DFT results

Q: What does PET-OMAD-S (machine-learned potential) give for trigonal Al6In2P5As3 (space group P3m1)?
A: The unit cell volume is 360.5 Å³ and the number of atoms in the cell is 16.

Q: What does DFT (r2SCAN) give for rhombohedral Hf6Sc8N9 (space group R3m)?
A: The unit cell volume (hexagonal axes, 69 atoms) is 958.4 Å³ and the volume per atom is 13.89 Å³.

Task: estimate the vdW-DF-C09 result for tetragonal HfO2.
Answer: unit cell volume 65.69 Å³ and number of formula units Z 2

Task: estimate the r²SCAN+rVV10 result for orthorhombic BiPb2Sr (space group Cmcm).
Answer: unit cell volume (16 atoms) 525.1 Å³

Task: estimate the OFR2 result for hexagonal Ti6BAs2 (space group P-62m).
Answer: unit cell volume (Z = 1) 131.6 Å³

Task: estimate the DFT (r2SCAN) result for TaMo (space group Cmmm).
Answer: unit cell volume (Z = 2) 66.76 Å³ and volume per atom 16.69 Å³

Q: What does r²SCAN+D3(BJ)-ATM give for orthorhombic Rb2H4SeSI2 (space group Pmm2)?
A: The unit cell volume is 322.3 Å³, the number of formula units Z is 1 and the volume per atom is 32.23 Å³.

Q: What does r²SCAN+rVV10 give for orthorhombic P4S (space group Pmmn)?
A: The unit cell volume (Z = 2) is 222.8 Å³ and the volume per atom is 22.28 Å³.